## RuTe2 (Pa-3), substitutional O on the Te site (O(Te)), in the growth that favours it most
r2SCAN with HSE06 band edges results
remark: further charges may be stable
defect formation energy at the valence band maximum (q = +4): 1.48 eV
defect formation energy at the valence band maximum (q = +3): 1.62 eV
defect formation energy at the valence band maximum (q = +2): 1.88 eV
defect formation energy at the valence band maximum (q = +1): 2.24 eV
defect formation energy at the valence band maximum (q = 0): 2.50 eV

## Y6MoO12 (R-3), H interstitial (H(i)), in the growth that favours it most
r2SCAN with HSE06 band edges results
remark: further charges may be stable
defect formation energy at the valence band maximum (q = +1): -2.00 eV
defect formation energy at the valence band maximum (q = 0): 0.61 eV
defect formation energy at the valence band maximum (q = -1): 5.21 eV

## SrZnO2 (Pnma), substitutional Li on the Zn site (Li(Zn)), in the growth that favours it most
r2SCAN with HSE06 band edges results
remark: further charges may be stable
defect formation energy at the valence band maximum (q = +1): 1.40 eV
defect formation energy at the valence band maximum (q = 0): 1.03 eV
defect formation energy at the valence band maximum (q = -1): 1.79 eV

## Sr4Cu2O7 (P21/c), Cu monovacancy (V(Cu)), in equilibrium with the phases into which the crystal would decompose
r2SCAN with HSE06 band edges results
defect formation energy at the valence band maximum (q = 0): 2.39 eV
defect formation energy at the valence band maximum (q = -1): 3.83 eV
defect formation energy at the valence band maximum (q = -2): 6.12 eV